Compound	Space group	System	Functional	Remark	Result	measured
AgAu5Sb	P4/mmm	-	DFT (r2SCAN)	-	states at Fermi level with spin-orbit coupling 0.40 per eV per atom	-
tetragonal Cu₃SiO₄	I4̄2m	-	DFT (r2SCAN)	-	colour CIELAB (L*) 30; colour CIELAB (a*) 2	-
orthorhombic Ca(N₃)₂ (calcium azide)	Fddd	-	r²SCANh	without LO-TO splitting	highest zone-center phonon 2217 cm⁻¹	-
tetragonal Nb₂IrPt₅	I4/mmm	-	LDA (VWN)	doubtful: it includes the strain energy of another functional's geometry	energy of mixing from NbIr3 and NbPt3 in the Pm-3m structure -9.248 meV/atom	-
Ba3Sn2Bi2	C2/m	119Sn Mössbauer spectrum	r²SCAN+rVV10	-	isomer shift against CaSnO3 or SnO2 (Sn) 2.38 mm/s; quadrupole splitting (Sn) 1.88 mm/s; field gradient Vzz (Sn) -21.6 ×10²¹ V/m²; field gradient's asymmetry (Sn) 0.56	-
Ca₀.₂₅Sr₀.₇₅WO₄	I4₁/a	random alloy	hybrid DFT (HSE06)	-	gaps to the conduction edge at other points (near k = (0.36, 0.54, 0)) 6.22 eV	-
PdBe	P213	-	DFT (r2SCAN)	-	shear modulus 39 GPa; Young's modulus 108 GPa	-
orthorhombic TlCoUSe₃	Cmcm	-	r²SCAN+rVV10	-	electrons per atom (filled shells, Tl 6s) 1.9; band centre from the valence band top (filled shells, Tl 6s) -5.01 eV; electrons per atom (filled shells, Tl 6p) 0.9; electrons per atom (filled shells, Co 3d) 7.6; band centre from the valence band top (filled shells, Co 3d) -2.01 eV; electrons per atom (filled shells, U 6d) 2.5	-
CaAgAl4Ge2	R-3m	-	DFT (PBEsol)	-	elastic constant C33 109.4 GPa; elastic constant C44 40.46 GPa; Poisson's ratio (Hill average) 0.251; longitudinal speed of sound in a polycrystal 5.461 km/s; transverse speed of sound in a polycrystal 3.148 km/s; elastic Debye temperature 382.8 K	-
Au3Si	Pmmn	-	DFT (r2SCAN)	-	unscreened plasma energy of free electrons 5.56 eV; least unscreened plasma energy over polarisations 4.89 eV; lowest plasmon 14.25 eV; plasmonic quality −ε1/ε2 at 633 nm 0.79; sunlight absorbed by an opaque piece 30 %; daylight through a 10 nm film 22 %	-
cubic Ag₄Cu₄BiSb₃	P4̄3m	-	DFT (PBEsol)	-	theoretical band gap 0.00 eV	-
monoclinic ScNiPd	C2/m	-	DFT (r2SCAN)	-	elastic constant (C11) 202 GPa; elastic constant (C12) 134 GPa; elastic constant (C13) 89.1 GPa; elastic constant (C22) 196 GPa; elastic constant (C23) 96.8 GPa; elastic constant (C33) 243 GPa	-
Ti4CoC2	Cmcm	-	DFT (r2SCAN)	-	largest spin moment within a sphere 0.62 μB	-
tetragonal Ga₄As₃Sb	I4̄2m	point defect Si_Ga, on 1 of 20 sublattice sites	PET-MAD-S 1.6 (machine-learned potential)	-	substitution energy 0.89 eV	-
monoclinic V₃Sb₄	C2/m	-	DFT (r2SCAN)	-	log moment slope with log volume 1.32; hydrostatic bulk modulus 77.6 GPa	-
stannite Cu2HgGeS4	I-42m	+2% uniaxial strain along [100]	DFT (PBEsol)	-	energy relative to the unstrained cell 1.086 meV/atom; uniaxial stress, positive in tension 1.006 GPa	-
tetragonal TiPtNiZn	I4̄m2	-	MACE-MPA-0 (machine-learned potential)	-	lowest optical phonon at the zone centre (negative if imaginary) 118.1 cm⁻¹	-
CdBeSe2	Pna21	Be vacancy	r²SCAN with HSE06 band edges	further charges may be stable	transition level above valence band (-1/-2) 1.25 eV; transition level below conduction band (-1/-2) 1.57 eV	-
half-Heusler LiAlSi	-	holes	r²SCAN with spin–orbit coupling	The undoped crystal's own electrons and holes change the coefficient by 10 μV/K or more up to 10¹⁹ per cm³ at 600 K and up to 10²⁰ at 900 K, and the second set's often at heavier doping and lower temperature too. Those values hang on the gap, and on giving electrons and holes the same relaxation time. r2SCAN usually makes a gap too narrow. HSE06 gives these bands a gap of 0.47 eV	Seebeck coefficient at 300 K (doping 1e+18 per cm³) 494 μV/K; Seebeck coefficient at 300 K (doping 1e+19 per cm³) 303 μV/K; Seebeck coefficient at 300 K (doping 1e+20 per cm³) 128 μV/K; Seebeck coefficient at 300 K (doping 1e+21 per cm³) 31 μV/K	-
monoclinic BaAs₂P	C2/m	-	PET-OMat-S (machine-learned potential)	-	shear modulus (Hill average) 19.32 GPa; Young's modulus (Hill average) 49.24 GPa; Poisson's ratio (Hill average) 0.274; longitudinal speed of sound in a polycrystal 3.610 km/s; transverse speed of sound in a polycrystal 2.014 km/s; elastic Debye temperature 220.6 K	-
orthorhombic AgInSnS₄	Imma	-	DFT (r2SCAN)	-	energy above hull 0.0 meV/atom; cohesive energy 3.47 eV/atom; density 4.92 g/cm³; formation energy with spin-orbit coupling -0.558 eV/atom	AgInSnS4 (spinel, Fd-3m): density = 4.923 g/cm³ (X-ray density)
hexagonal Cr₃Fe₃GeAs₂	P6̄2m	-	hybrid DFT (HSE06)	-	magnetic moment 1.87 μB per atom	-
trigonal Y₃TiSn₂N₂	P3m1	-	PBEsol+DMFT	-	largest lasting moment of a d shell in the paramagnet 0.193 μB; largest instantaneous moment of a d shell 1.571 μB; mass enhancement of the quasiparticles 1.122	-
In in place of Si at the interface of WSi2(110) on Si(111)	-	1.95×10¹⁴ per cm²	hybrid DFT (HSE06)	an idealized interface; the same calculation in r2SCAN failed its lab check	shift of the electron barrier (doped less clean) 0.20 eV	-